We ran r2SCAN+rVV10 on BaCuScTeSe2 in Cmcm and found that its barycentre of the filled part of the Te 5s band referenced to the valence band edge Ev is -11.47 eV, its number of electrons in occupied 5p states per Te atom is 4.9, its barycentre of the filled part of the Te 5p band referenced to the valence band edge Ev is -3.08 eV, its number of electrons in occupied 4p states per Se atom is 5.0 and its barycentre of the filled part of the Se 4p band referenced to the valence band edge Ev is -3.12 eV.
We ran r2SCAN+rVV10 on C8H24Cl2S2Sb2Sn in P21/c, no. 14 and found that its barycentre of the filled part of the Sb 5s band referenced to the valence band edge Ev is -9.86 eV, its number of electrons in occupied 5p states per Sb atom is 2.3, its number of electrons in occupied 1s states per H atom is 0.6, its barycentre of the filled part of the H 1s band referenced to the valence band edge Ev is -4.99 eV, its number of electrons in occupied 3p states per S atom is 4.7 and its barycentre of the filled part of the S 3p band referenced to the valence band edge Ev is -1.27 eV.
When CoHgTlCl5 in C2/c, no. 15 is calculated with r2SCAN+U+rVV10, the barycentre of the filled part of the Co 3d band referenced to the valence band edge Ev is -3.05 eV, the number of electrons in occupied 3p states per Cl atom is 5.6 and the barycentre of the filled part of the Cl 3p band referenced to the valence band edge Ev is -2.11 eV.
When RbKUBr6 in P-31c is calculated with r2SCAN+U, the barycentre of the filled part of the U 5f band referenced to the valence band edge Ev is -0.65 eV, the number of electrons in occupied 4p states per Br atom is 5.4 and the barycentre of the filled part of the Br 4p band referenced to the valence band edge Ev is -1.67 eV.
We ran r2SCAN+rVV10 on TiHgRb2S4 in Fddd, no. 70 and found that its barycentre of the filled part of the S 3p band referenced to the valence band edge Ev is -1.93 eV.
We ran r2SCAN+rVV10 on Y2LiKTe4 in Cmcm, no. 63 and found that its barycentre of the filled part of the Te 5p band referenced to the valence band edge Ev is -1.78 eV.
We ran r2SCAN+rVV10 on Al2Ag2Te3S in C2, no. 5 and found that its barycentre of the filled part of the Te 5p band referenced to the valence band edge Ev is -2.50 eV, its number of electrons in occupied 3p states per S atom is 4.8 and its barycentre of the filled part of the S 3p band referenced to the valence band edge Ev is -3.80 eV.
We ran r2SCAN+rVV10 on TmHo2Tl3Se6 in C2/m, no. 12 and found that its barycentre of the filled part of the Se 4p band referenced to the valence band edge Ev is -2.78 eV.
When Ga6Cs2Ge3Te14 in P-3m1, no. 164 is calculated with r2SCAN+rVV10, the barycentre of the filled part of the Ge 4s band referenced to the valence band edge Ev is -8.27 eV, the number of electrons in occupied 4p states per Ge atom is 2.4, the number of electrons in occupied 5s states per Te atom is 1.7, the barycentre of the filled part of the Te 5s band referenced to the valence band edge Ev is -10.79 eV, the number of electrons in occupied 5p states per Te atom is 4.3 and the barycentre of the filled part of the Te 5p band referenced to the valence band edge Ev is -2.29 eV.